{"compound": "orthorhombic SnInV4Nb2", "space_group": "Pmmn, #59", "method": "r²SCAN", "magnetic moment [μB/formula unit]": 0.00}
{"compound": "trigonal Al3RuNi2", "space_group": "P-3m1, #164", "method": "r²SCAN", "magnetic moment [μB/formula unit]": 0.00}
{"compound": "monoclinic V4Al2O9", "space_group": "C2/c, #15", "method": "r2SCAN+U", "total spin moment per formula unit [μB]": 0.00}
{"compound": "VPd3", "space_group": "Pm-3m", "method": "TPSS", "remark": "other calculations of this phase find no net moment", "net moment [μB/formula unit]": 1.26}
{"compound": "tetragonal PbKOF", "space_group": "P4/nmm, #129", "method": "r2SCAN+rVV10", "magnetic moment [μB per formula unit]": 0.00}
{"compound": "monoclinic iron phosphorus trisulfide", "space_group": "C2/m, #12", "method": "GGA-PBE", "remark": "not the ground state", "magnetic moment [μB per formula unit]": 0.00}
{"compound": "orthorhombic Au2La", "space_group": "Imma, #74", "method": "r2SCAN+rVV10", "net magnetic moment [μB per formula unit]": 0.00}
{"compound": "CaMnAsH", "space_group": "P4/nmm", "method": "r²SCAN", "net magnetic moment [μB per formula unit]": 0.00}